Computed values

crystal & system & functional & remark & E − E_rocksalt [meV per atom] \\
\hline
sphalerite ZnSe & started as zinc blende & HSE06 & doubtful: it includes the strain energy of another functional's geometry & -329.7 \\